Calculated properties

r2SCAN predicts that the 155Gd Mössbauer spectrum of KGdP2O7·2H2O (P21/c) has a Gd isomer shift relative to the SmPd3 source of 0.57 mm/s, a Gd quadrupole interaction eQV_zz of 3.27 mm/s, an electric field gradient Vzz at Gd of 7.43 ×10²¹ V/m² and a gadolinium electric field gradient (EFG) asymmetry parameter of 0.32.

r²SCAN + spin-orbit coupling gives AgInGeS3 (Cmcm, orthorhombic) a r2SCAN band gap with spin-orbit coupling of 1.21 eV.

HSE06 predicts that Rb2Ce2Fe4O9 (Cmmm, orthorhombic) has a largest sphere-integrated Fe moment magnitude of 3.79 μB and a largest sphere-integrated Ce moment magnitude of 0.92 μB.

r2SCAN predicts that LaPd2GeSi (I4mm, tetragonal) has a free-carrier plasma energy without interband screening of 5.13 eV, a smallest eigenvalue of the unscreened plasma frequency tensor of 4.46 eV, a lowest plasmon excitation energy of 14.19 eV, a quasi-static Q_LSPR (−ε1/ε2) at 633 nm of 0.24, an absorptance averaged over the solar spectrum in the opaque limit of 43 % and a daylight transmission at 10 nm thickness of 43 %.

r2SCAN gives HoOF (R-3m, rhombohedral) a phonon cut-off frequency ν_max of 589 cm-1, a highest zone-center longitudinal optical phonon frequency of 589 cm-1, an average phonon frequency of 295 cm-1, a first-moment Debye temperature of 565 K, a width of the widest forbidden frequency range between phonon bands of 0 cm-1 and a zero-point energy (ZPE) of 54.8 meV/atom.

r²SCAN+rVV10 gives C7H3F3O2 (P21/c, monoclinic) a conduction-band effective mass along a of 2.5 m_0 and a me*[010] of 5.0 m_0.

r2SCAN predicts that Y3Mg2 (R-3c, rhombohedral) has a DOS at EF of 1.00 per eV per atom.

r2SCAN gives the 121Sb Mössbauer spectrum of ullmannite NiSbS an isomer shift at Sb nuclei (InSb standard) of -2.46 mm/s, a Sb quadrupole interaction eQV_zz of -13.83 mm/s, an electric field gradient Vzz at Sb of 31.5 ×10²¹ V/m² and an antimony electric field gradient (EFG) asymmetry parameter of 0.00.

HSE06 gives a F interstitial (F_i) in amorphous Al3NO3 (mean across sites) (remark: this method missed its lab check in oxides; a learned potential made the glass; only 3 of 6 sites gave a value) an Et − EV, vertical transition 0 → -1 of 2.90 eV and a vertical transition level (0 → -1), depth below the conduction band minimum of 1.47 eV.

r²SCAN+rVV10 with HSE06 band edges predicts that a H interstitial (H_i) in CsCdAsSe3 (P21/c, monoclinic) (remark: further charges may be stable) has a zero-phonon line for hole capture in charge state -1 of 1.46 eV, a Franck–Condon relaxation energy on hole trapping by the -1 charge state of 0.87 eV, a vertical emission energy for radiative hole capture by the -1 state of 0.59 eV and an emission bandwidth at room temperature for hole capture by a center of charge -1 of 0.51 eV.

r²SCAN+rVV10 shifted to the HSE06 gap gives Cs3AgS2 (R-3c, rhombohedral) a long-wavelength limit of the optical refractive index n∞ of 1.92, an electronic dielectric constant of 3.68, a RI at 589 nm of 2.00, a long-wavelength refractive-index anisotropy of 0.149, a Δn at 589 nm of 0.182 and an Abbe number (νd) of 15.

r2SCAN predicts that Sr2Pd6GaSi (C2/m) has an ε1 at 633 nm of 1.1 and an ε2 at 633 nm of 17.

r²SCAN+rVV10 gives a V3Si(100) [Pm-3n]/Cu2SnTe3(010) [Imm2] stack an ideal work of separation of 2.41 J/m², a shortest nearest-neighbor distance across the interface of 2.38 angstrom and a ΔΦ (V3Si relative to Cu2SnTe3) of -0.82 eV.

r2SCAN predicts that Hf2MnIr (P4/mmm, tetragonal) has a free-carrier plasma energy without interband screening of 2.83 eV, a smallest eigenvalue of the unscreened plasma frequency tensor of 2.17 eV, a lowest plasmon excitation energy of 15.61 eV, an absorptance averaged over the solar spectrum in the opaque limit of 46 %, a daylight transmission at 10 nm thickness of 21 % and a bandwidth of hyperbolic dispersion of 0.00 eV.

r2SCAN gives Zr6GeP2 (P-62m, hexagonal) an elastic modulus c11 of 242 GPa, an elastic modulus c12 of 99.4 GPa, an elastic modulus c13 of 85.6 GPa, an elastic modulus c33 of 224 GPa and an elastic modulus c44 of 86.7 GPa.

SCAN+rVV10 predicts that Si substituting for O (next to 4 Gd) in Gd2Sn2O7 (Fd-3m) (1 in 28) has a total magnetization of the cell of 58 μB and a largest atomic spin magnetic moment of 6.899 μB.

r2SCAN gives HfGeO4 (I41md, tetragonal) a shear modulus G of 108 GPa and an E of 279 GPa.

r²SCAN with HSE06 band edges predicts that F at the O position (F_O) in Sr3P6O6N8 (P-3, trigonal) (in equilibrium with the host's decomposition products) (remark: further charges may be stable) has an E_form (EF at midgap) of 2.70 eV.

HSE06 gives MnCu (P4/mmm, tetragonal) (remark: doubtful: it relaxed to a cell whose proportions differ from the given one's by over 8%) an average volume per atom of 14.1 Å³/atom.

PET-MAD-S 1.6+D3(BJ) (machine-learned potential) gives H5NF2 (Imm2, orthorhombic) (remark: without LO-TO splitting) a highest-frequency Γ mode without LO–TO splitting of 3377 cm-1.

r2SCAN predicts that In on Ga's site next to O on As's site in zinc-blende GaAs (F-43m) (remark: the host may rearrange around O_As(-1)) has a pairing energy for (In_Ga-O_As)′ formed from In_Ga^{×} + O_As′ (energy released on pairing) of 0.58 eV.

r2SCAN predicts that the Ca4FeN4(101) surface (Ibca, orthorhombic) (terminated by a half-occupied layer of N, with CaN beneath) has an occupied surface-state energy relative to the VBM of 0.18 eV, a lowest empty surface level below the bottom of the conduction band of 0.16 eV and an isotropic surface stress f (tensile positive) of 0.5 N/m.

r2SCAN predicts that ScCuSn2 (Cmcm, orthorhombic) has a reflectance at a wavelength of 450 nm of 58 %, a reflectance at a wavelength of 550 nm of 59 %, a reflectance at a wavelength of 633 nm of 61 % and a reflectance at a wavelength of 650 nm of 61 %.

r2SCAN predicts that ZnSeO4 (I-4, tetragonal) has a density of 3.45 g/cm³, a formation energy ΔEcp relative to the most competing phases of 27 meV/atom and an E_coh of 3.54 eV per atom.